Calculated properties

We ran r2SCAN+rVV10 on monoclinic Cs₃GeS₃ [C2/m, No. 12] and found that its second-order elastic constant C11 is 40.6 GPa, its second-order elastic constant C12 is 11.8 GPa, its second-order elastic constant C13 is 15.3 GPa, its second-order elastic constant C22 is 35.0 GPa, its second-order elastic constant C23 is 14.9 GPa and its second-order elastic constant C33 is 39.5 GPa.

When the point defect Al_Si in tetragonal silicon disulfide is calculated with r2SCAN with HSE06 band edges (remark: further charges may be stable), the (0/-1) CTL above the VBM is 0.94 eV and the (0/-1) CTL below the CBM is 3.26 eV.

When orthorhombic NbMoB [Cmcm, No. 63] is calculated with r2SCAN, the enthalpy of formation is -0.56 eV atom⁻¹.

We ran r2SCAN on orthorhombic La₂Au₃Zn₅ [Ibam, No. 72] and found that its volume per atom is 20.3 Å³ per atom.

When SrNiF6 [R-3m] (-3% biaxial strain in the (11-20) plane) is calculated with PBEsol, the lowest zone-centre optic mode frequency (negative when imaginary) is -50.43 cm⁻¹, the mean electronic dielectric constant ε∞ is 3.427 and the directionally averaged long-wavelength refractive index is 1.851.

When tetragonal Ba₂BiCuO₆ [I4/mmm, No. 139] is calculated with r2SCAN, the Bi quadrupolar coupling magnitude is 457 MHz, the highest ν_NQR(Bi) is 76.2 MHz, the Vzz at the Cu nucleus is -14.7 ×10²¹ V/m², the η of the EFG at Cu is 0.00, the Cu quadrupolar coupling magnitude is 78.1 MHz and the highest ν_NQR(Cu) is 39.0 MHz.

When Ge3Si3N8 [R3] is calculated with PBEsol, the calculated energy gap is 2.94 eV.

We ran r2SCAN+rVV10 with HSE06 band edges on Ag vacancy in Ag2SnTeSe2 [Cmc21] (in the growth that favours it most) and found that its ΔHf (EF = E_VBM + Eg/2) is 0.39 eV.

We ran r2SCAN on tetragonal WMnNi₆ [P4/mmm, No. 123] and found that its compression modulus is 220 GPa.

When monoclinic CoPd₂IrGe₈ [C2, No. 5] (at 9 GPa) is calculated with MS-PBEl, the DOS within ~0.4 eV of EF is 0.277 states/eV per atom.

We ran r2SCAN+rVV10 on monoclinic Pa₆P₂Te₃S [C2/m, No. 12] and found that its optical reflectivity R at 450 nm is 36 %, its optical reflectivity R at 550 nm is 32 %, its optical reflectivity R at 633 nm is 37 % and its optical reflectivity R at 650 nm is 38 %.

We ran HSE06 on rhombohedral magnesium hafnate [R3̄, No. 148] and found that its calculated smallest direct gap is 6.77 eV and its calculated E_gap with SO coupling is 6.72 eV.

We ran r2SCAN shifted to the HSE06 gap + SOC on Cs2Pb2TeSe2 [C2/m] and found that its n∞ is 2.87, its optical dielectric constant is 8.24, its real part of the complex refractive index at 589 nm is 3.04, its long-wavelength birefringence is 0.584, its refractive-index anisotropy at 589 nm is 1.024 and its photon energy hν at the 1 per micron onset of direct absorption is 1.22 eV.

When tetragonal Cu₂FeBr₄ [I4̄2m, No. 121] is calculated with HSE06, the calculated energy gap is 2.68 eV.

When NbPtCuAl [F-43m] is calculated with MACE-MPA-0 (machine-learned potential), the lowest zone-centre optic mode frequency (negative when imaginary) is 97.21 cm⁻¹.

When tetragonal Ag₂MgSnTe₄ [I4̄, No. 82] is calculated with r2SCAN+rVV10, the effective hole mass parallel to the ab plane is 0.62 m0 and the effective mass of holes in the c direction is 0.49 m0.

We ran r2SCAN on a (101̄0)-oriented hexagonal Cd₃S₂Te surface [P6₃mc, No. 186] (11.1 Å film) and found that its calculated minimum vertical band gap is 1.125 eV.

We ran r2SCAN on orthorhombic CuInSTe [I2₁2₁2₁, No. 24] and found that its volume per atom is 25.5 Å³ per atom.

We ran r2SCAN on a substitutionally disordered alloy of Ni₀.₂₅Cr₀.₇₅Si [P2₁3, No. 198] and found that its mixing enthalpy ΔH_mix is -1.3 meV atom⁻¹, its interaction parameter Ω is -0.014 eV per shared site, its net spin magnetic moment per atom is 0.16 μB per atom, its mass density is 5.68 g/cc and its (V − V_Vegard)/V_Vegard is -0.6 %.

When tetragonal Y₅SnSi₂ [I4/mcm, No. 140] is calculated with r2SCAN, the shear modulus is 41.6 GPa, the tensile modulus is 103 GPa, the transverse contraction ratio is 0.24, the mass density is 4.96 g/cc, the B is 65.2 GPa and the universal anisotropy index (5G_V/GR + KV/KR − 6) is 0.43.

When monoclinic C₁₄H₂₄O₂ [P2₁, No. 4] is calculated with r2SCAN+rVV10, the E_above_hull is 81 meV atom⁻¹, the cohesive energy per atom is 4.48 eV atom⁻¹ and the mass density is 1.27 g/cc.

When monoclinic nickel trialuminide [C2/m, No. 12] is calculated with PBEsol, the lowest zone-centre optic mode frequency (negative when imaginary) is 97.47 cm⁻¹.

When tetragonal La₅Ag₄Ga [P4/mmm, No. 123] is calculated with r2SCAN, the shear modulus is 17.4 GPa, the tensile modulus is 47.1 GPa, the transverse contraction ratio is 0.36, the mass density is 7.20 g/cc, the B is 54.3 GPa and the universal anisotropy index (5G_V/GR + KV/KR − 6) is 0.96.

When monoclinic Rb₂K₃NaF₆ [C2/m, No. 12] is calculated with r2SCAN, the calculated energy gap is 6.61 eV.